Calculated properties

r2SCAN run on B₀.₀₃₃In₀.₉₆₇N (space group No. 186), random alloy finished: mean nearest-neighbour In–N distance = 2.16 Å, mean nearest-neighbour B–N distance = 1.67 Å
r2SCAN run on La₀.₂₅Sr₀.₇₅Al₄ (space group No. 139), random alloy finished: mean nearest-neighbour Sr–Al distance = 3.48 Å, mean nearest-neighbour La–Al distance = 3.47 Å